DFT results

Task: estimate the r2SCAN+rVV10 result for YAgTe2 [Amm2, #38].
Answer: tellurium 5p band centre (filled states only, Fermi level at zero) -2.79 eV

Task: estimate the r2SCAN meta-GGA result for Sr2Pt7AlAs3 [I-4m2].
Answer: average volume per atom 19 Å³ per atom

Task: estimate the r2SCAN meta-GGA result for Ti2PtAl [P4/mmm].
Answer: computed E_gap with SO coupling 0.00 eV

Q: What does r2SCAN+D3(BJ) give for a substitutional Re impurity at the Cu site in SrCuO2 [Cmcm, #63] (1 in 8) (remark: doubtful: it includes the strain energy of another functional's geometry)?
A: The energy of substitution is 0.4 eV.

Task: estimate the HSE06 hybrid DFT result for WO3 [P4/nmm, #129].
Answer: computed E_g 1.8 eV
Experiment gives WO3 (P21/c) a band gap of 2.7 eV (n-type).

Q: What does optB86b-vdW give for a (0 1 0)-oriented surface of Ni2B [Pnma, #62] (9.6 Å film)?
A: The E_vac − E_F is 5.1 eV.

Q: What does r2SCAN+rVV10 give for C10H5FO3 [P-1, #2]?
A: The energy above the ground-state hull is 298 meV atom⁻¹, the crystal binding energy relative to isolated atoms is 5.51 eV atom⁻¹ and the calculated density is 1.74 g/cm^3.

Q: What does r2SCAN meta-GGA give for Cs2PbF6 [Fm-3m] (on the lattice of Cs2SnF6)?
A: The lowest zone-center optical phonon frequency (negative if imaginary) is 54.38 1/cm, the mean electronic dielectric constant ε_∞ is 2.176, the polarization-averaged long-wavelength refractive index is 1.475 and the birefringence (n_e − n_o) is 0.000.

Q: What does r2SCAN meta-GGA give for a self-trapped hole in MgGeN2 [Cm]?
A: The polaron stabilization energy is 0.17 eV, the trap level above the valence band edge is 0.71 eV and the lattice deformation energy is 0.54 eV.

Q: What does r2SCAN meta-GGA give for MgHfAuZn [F-43m]?
A: The ΔE_f is -0.4 eV atom⁻¹.

Task: estimate the r2SCAN + spin-orbit coupling result for n-type conduction in BaYAuTe2Se [Cmcm, #63] (remark: The undoped crystal's own electrons and holes change the coefficient by 10 μV/K or more up to 10¹⁸ per cm³ at 900 K, and the second set's often at heavier doping and lower temperature too. Those values hang on the gap, and on giving electrons and holes the same relaxation time. r2SCAN usually makes a gap too narrow. HSE06 gives these bands a gap of 1.18 eV).
Answer: thermoelectric power (TEP) at 300 K with doping of 1e+18 per cubic centimetre -454 μV/K, thermoelectric power (TEP) at 300 K with doping of 1e+19 per cubic centimetre -260 μV/K, thermoelectric power (TEP) at 300 K with doping of 1e+20 per cubic centimetre -99 μV/K and thermoelectric power (TEP) at 300 K with doping of 1e+21 per cubic centimetre -30 μV/K

Q: What does GGA-PBEsol give for Zn3BeB6O13 [R3m, #160]?
A: The rigidity modulus is 101 GPa and the elastic modulus is 255 GPa.